First-principles data

r2SCAN gives amorphous Fe₈₄Sn₁₆ (remark: a learned potential made the glass; some cells are partly ordered; this method failed its lab check) a vibrational thermal conductivity at 300 K of 0.76 W/(m K). r2SCAN gives amorphous Fe₈₉Ta₁₁ (remark: a learned potential made the glass; some cells are partly ordered; this method failed its lab check) a vibrational thermal conductivity at 300 K of 0.75 W/(m K).